{"compound": "orthorhombic Sc2TeSe2", "space_group": "#71", "method": "PBEsol, with HSE06's band energies", "μ_amb [cm²/(V s)]": 120}
{"compound": "zincblende beryllium telluride", "method": "PBEsol, with HSE06's band energies", "μ_amb [cm²/(V s)]": 678}